First-principles data

monoclinic InBGa4Al6Sb12 (Cm, no. 8) was studied in PET-OMAD-S (machine-learned potential), where its volume of the conventional unit cell (Z = 2) equals 1352 Å³.
Within DFT-r2SCAN, Sr4GeSb4 (P-43n) is found to have a unit cell volume of 2536 Å³ and a number of atoms in the cell of 72.
tetragonal Ti2NiPtGe2 (P-4m2, no. 115) was studied in MS0, where its volume of the unit cell (6 atoms) equals 96.01 Å³.
Within DFT-PBE, CaMo2P2 (I4/mmm) is found to have a volume of the conventional unit cell (10 atoms) of 175.4 Å³ and a volume per atom of 17.54 Å³.
rhombohedral TiCu (R-3m, no. 166) was studied in EAM (force field) (remark: doubtful: it relaxed to a cell whose proportions differ from the given one's by over 8%), where its unit-cell volume (hexagonal axes, 6 atoms) equals 90.17 Å³.
Within DFT-PBEsol, cubic AgCuNiSn (F-43m, no. 216) is found to have a unit cell volume (Z = 4) of 236.9 Å³ and a volume per atom of 14.81 Å³.
trigonal GeSi2 (P3m1, no. 156) was studied in GFN1-xTB (tight binding), where its conventional cell volume equals 136.3 Å³ and its number of formula units Z equals 2.
tetragonal BaAu2O2 (I41/amd, no. 141) was studied in r2SCAN+rVV10, where its unit cell volume (Z = 4) equals 373.4 Å³ and its volume per atom equals 18.67 Å³.